Calculated properties

optB88-vdW predicts that orthorhombic LaO2 (space group Amm2, No. 38) has an atomic volume of 15.7 Å^3/atom.
DFT-r2SCAN gives trigonal Rb3Ho(AsO4)2 (space group P-3m1, No. 164) an atomic volume of 17.2 Å^3/atom.
optPBE-vdW predicts that Al2TeSe (space group P-6m2) has an atomic volume of 29.3 Å^3/atom.
r2SCAN+D3(BJ)-ATM gives tetragonal Rb2KTeH (space group P4/mmm, No. 123) (+2% uniaxial strain along [100]) an atomic volume of 33.4 Å^3/atom.